r2SCAN+rVV10 run on In2O3–SnO2 glass (81.8 mol% In2O3, 18.2 mol% SnO2) (remark: a learned potential made the glass) finished: ρ = 6.857 g/cm3, Young's modulus = 112.836 GPa, mean cation coordination number = 5.646, mean bond length ⟨d⟩ = 2.149 Å, formation energy per atom = -1.777 eV per atom
r²SCAN run on NaCaIr2O6 (Pmmn, #59) finished: mass density = 8.01 g/cm3, decomposition energy ΔEd (compound minus competing phases) = 22 meV/atom, cohesive energy of the solid = 4.99 eV per atom, D(EF) = 0.33 per eV per atom
r²SCAN run on CoNi2Pt (I-4m2, #119) finished: mass density = 12.9 g/cm3
r²SCAN run on TlSc4N3 (P63/mmc) finished: mass density = 6.22 g/cm3, decomposition energy ΔEd (compound minus competing phases) = -4 meV/atom, cohesive energy of the solid = 5.81 eV per atom, D(EF) = 0.21 per eV per atom
r²SCAN run on HfMnGe (P-62m, #189) finished: mass density = 10.23 g/cm3, decomposition energy ΔEd (compound minus competing phases) = -129 meV/atom, cohesive energy of the solid = 5.12 eV per atom, D(EF) = 0.39 per eV per atom
r²SCAN run on ZnHg6Te7 (R3m, #160) finished: mass density = 7.433 g/cm3, average nearest-neighbor distance = 2.802 Å, a = 4.603 Å, unit-cell parameter c = 78.98 Å, mean distance between the zinc site and the 4 closest atoms = 2.730 Å
r²SCAN run on Zn7Al22O40 (P1, #1) finished: mass density = 4.33 g/cm3, decomposition energy ΔEd (compound minus competing phases) = 28 meV/atom, cohesive energy of the solid = 5.93 eV per atom
r²SCAN run on SrHgTe2 (Pnnm, #58) finished: mass density = 5.82 g/cm3, decomposition energy ΔEd (compound minus competing phases) = 35 meV/atom, cohesive energy of the solid = 2.78 eV per atom
r²SCAN run on Ag2CuPSe4 (I-4) finished: mass density = 5.58 g/cm3, decomposition energy ΔEd (compound minus competing phases) = 12 meV/atom, cohesive energy of the solid = 3.06 eV per atom
GGA-PBEsol run on Ba5SrO6 (C2/m, #12) finished: mass density = 6.02 g/cm3, decomposition energy ΔEd (compound minus competing phases) = 11 meV/atom
r2SCAN+rVV10 run on KNd3Te4 (R-3m, #166) finished: mass density = 5.98 g/cm3, decomposition energy ΔEd (compound minus competing phases) = 1 meV/atom, D(EF) = 0.41 per eV per atom
r2SCAN+rVV10 run on Zn2Si2SbAs3 (C2, #5) finished: mass density = 4.89 g/cm3, decomposition energy ΔEd (compound minus competing phases) = 30 meV/atom, cohesive energy of the solid = 3.30 eV per atom